1. cubic Zr2VMo (Fm-3m): MACE-MPA-0 (machine-learned potential) (remark: not the ground state) unit cell volume 298.6 Å³, number of formula units Z 4